First-principles data

1. FeInUS3 [Cmcm]: r2SCAN meta-GGA energy above the convex hull 93 meV atom⁻¹, E_coh 4.62 eV atom⁻¹, electronic density of states at the Fermi level N(E_F) 0.43 per eV per atom, bare electronic specific heat coefficient γ 6.06 mJ/(mol K²), ρ 5.82 g cm⁻³, heat of formation with spin-orbit effects included -1.054 eV atom⁻¹
2. CoMg3Sc3 [Fd-3m]: r2SCAN meta-GGA energy above the convex hull 114 meV atom⁻¹, E_coh 3.17 eV atom⁻¹, electronic density of states at the Fermi level N(E_F) 0.97 per eV per atom, bare electronic specific heat coefficient γ 16.03 mJ/(mol K²), ρ 2.92 g cm⁻³